DFT (PBEsol) predicts that MgHgGe2As4 (I-4) has a unit-cell volume of 397.2 Å³, a number of formula units Z of 2 and a volume per atom of 24.82 Å³. DFT (PBEsol) predicts that fcc La (Fm-3m) has a unit cell volume (4 atoms) of 136.2 Å³.